## 4H-carborundum (P6₃mc), complex of Cl at the C position and vanadium at the Si position
DFT (r2SCAN) results
trap level Et − Ev (+3/+2): 0.41 eV
trap level Et − Ev (+2/+1): 1.77 eV
trap level Et − Ev (+1/0): 2.25 eV
trap level Et − Ev (0/-1): 2.43 eV

## La3RhPdPtSn3 (P-6)
DFT (r2SCAN) results
number of electrons in occupied 5d states per La atom: 2.1
normalized first moment of the occupied La 5d projected density of states about EF: -2.46 eV
number of electrons in occupied 4f states per La atom: 0.2
normalized first moment of the occupied La 4f projected density of states about EF: -1.85 eV
number of electrons in occupied 4d states per Rh atom: 8.4
normalized first moment of the occupied Rh 4d projected density of states about EF: -2.32 eV

## As1 Ba1 H2 Sc1 (Cmcm)
DFT (r2SCAN) results
me*: 0.11 m₀

## Au2 Mn1 Pd3 (Cmmm)
DFT (r2SCAN) results
ε1 at 633 nm: -3.2
ε2 at 633 nm: 19